First-principles data

[HSE06 + SOC] distorted antiperovskite Ca₃AsN: Seebeck coefficient S_b of the undoped material at 900 K = -234 μV/K